Calculated properties

1. PbZrO$_3$ (space group P2$_1$/m), at a pressure of 16 GPa: DD-RSH-CAM calculated smallest direct gap 4.407 eV